According to r²SCAN+U, trigonal Sr$_3$FeSn$_2$O$_9$ [P$\bar{3}$m1] has a μ_Fe of 3.58 μB.

At the r²SCAN+U level, orthorhombic SrMn$_3$(PO$_4$)$_3$ [Imma] shows a magnetic moment per atom of 0.00 μB/atom.

According to r2SCAN, tetragonal Ca$_2$Au$_4$Ga$_3$Sn [P$\bar{4}$m2] has a worst-axis ρ$_{0λ}$ of 33.7 ×10⁻¹⁶ Ω m².

At the r2SCAN level, Sc4GaCBi [Cmcm] shows a ħω_p of 1.03 eV, an rms Fermi velocity ⟨v_F²⟩^(1/2) of 3.09 ×10⁵ m/s, a ρ·λ of 154 ×10⁻¹⁶ Ω m², a lowest Drude plasma frequency of 0.79 eV, a maximum plasma frequency of 1.37 eV and a figure of merit ρλ along the optimal transport axis of 99.4 ×10⁻¹⁶ Ω m².

According to r²SCAN+rVV10, cubic Tl$_3$VSe$_4$ [I$\bar{4}$3m] has a bulk/shear modulus ratio of 3.14, a P-wave velocity V$_P$ of 2.37 km s⁻¹, a S-wave velocity V$_S$ of 1.12 km s⁻¹, a v$_m$ of 1.26 km s⁻¹, a θ$_{Debye}$ of 122 K and a minimum lattice thermal conductivity of 0.27 W/(m·K).

At the r2SCAN level, BaPd4SbAs2 [P4/mmm] (remark: metallic, and in good metals electrons carry most of the heat) shows a minimum lattice thermal conductivity of 0.54 W/(m·K).

According to MGGAC, orthorhombic Ca$_2$Ag$_4$Zn$_3$Al [C222] (remark: doubtful) has a DOS within ~0.4 eV of E$_F$ of 0.399 states/eV per atom.

According to r2SCAN, Au4Se4Br3F [P1] has a softest optical mode frequency at q = 0 (negative if unstable) of 18.89 cm⁻¹.

At the HSE06+SOC level, positive charge carriers (holes) in black arsenic shows a (PF/τ)_max (300 K) of 12 ×10¹⁰ W/(m K² s), a (PF/τ)_max (600 K) of 33 ×10¹⁰ W/(m K² s) and a (PF/τ)_max (900 K) of 56 ×10¹⁰ W/(m K² s).

According to r²SCAN+U, CrF3 [Pnma] has an average volume per atom of 11.9 Å^3/atom.

At the HLE17 level, CoBi2O6 [P-31m] (+1.6% uniaxial strain along [0001]) shows a magnetic moment per atom of 0.33 μB/atom.

At the r2SCAN level, the (112) triclinic LiLa$_4$MoTc$_2$O$_{12}$ surface [P$\bar{1}$] shows a surface energy σ of 1.28 J/m2.

At the r2SCAN level, orthorhombic TlIn$_2$NpO$_8$ [Cmmm] shows an energy above hull (E$_{hull}$) of 64 meV/atom, a cohesive energy per atom of 4.69 eV atom⁻¹, a calculated density of 8.10 g/cm³ and an E$_{form}$ (SOC) of -1.887 eV atom⁻¹.

According to r²SCAN+SOC, free carriers (electrons) in tetragonal La$_3$Si$_6$N$_{11}$ [P4bm] has a (PF/τ)_max (300 K) of 15 ×10¹⁰ W/(m K² s), a (PF/τ)_max (600 K) of 17 ×10¹⁰ W/(m K² s) and a (PF/τ)_max (900 K) of 16 ×10¹⁰ W/(m K² s).

According to r2SCAN, triclinic Ho$_2$(C$_2$O$_4$)(HPO$_3$)$_2$·4H$_2$O [P$\bar{1}$] has an elastic stiffness constant C$_{45}$ of -4.7 GPa, an elastic stiffness constant C$_{46}$ of 0.2 GPa and an elastic stiffness constant C$_{56}$ of 1.5 GPa.

At the r2SCAN level, zircon-type scandium vanadate [I4$_1$/amd] shows a wavenumber of the most intense infrared band of 788 cm⁻¹, an integrated IR intensity (strongest peak) of 3383 km/mol, an infrared intensity sum of 7418 km/mol and a maximum polar LO phonon wavenumber of 975 cm⁻¹.

According to r²SCAN+SOC, tetragonal tetrapalladium sulfide (Pd$_4$S) [P$\bar{4}$2$_1$c] (+3.6% uniaxial strain along [100]) has an average volume per atom of 15.1 Å^3/atom.

At the r²SCAN+rVV10 with HSE06 band edges level, Ni(111) on Na$_2$O(111) shows an electron Schottky barrier of 2.52 eV.

At the r2SCAN level, Gd2NiRh [Pmc21] shows a bulk elastic modulus of 87 GPa.

According to r²SCAN+U, monoclinic Mo$_9$O$_{25}$ [Pc] has a formation energy per atom of -1.92 eV atom⁻¹.

At the r²SCAN+U level, Ba2MnNbO6 [C2/c] (at 600 K) shows an a-axis lattice thermal conductivity of 3.3 W/(m·K), a lattice contribution to the b-axis thermal conductivity of 2.7 W/(m·K) and a κ$_L$ along c of 3.1 W/(m·K).

According to r²SCAN+rVV10, Fm-3m Au(110) on C2/m MgMoO4(110) (remark: this method failed a lab check: work of separation) has a work of separation W$_{sep}$ of 0.524 J/m2.

According to r2SCAN, AgCuF3 [Imma] has a calculated density of 6.25 g/cm³.

According to r2SCAN, tetragonal HfMnRu$_2$ [P4/mmm] has an imaginary part of the dielectric constant due to interband transitions at 0.5 eV of 48, an imaginary part of the dielectric constant due to interband transitions at 0.75 eV of 39, an imaginary part of the dielectric constant due to interband transitions at 1 eV of 28, an imaginary part of the dielectric constant due to interband transitions at 1.25 eV of 27, an imaginary part of the dielectric constant due to interband transitions at 1.5 eV of 24 and an imaginary part of the dielectric constant due to interband transitions at 2 eV of 20.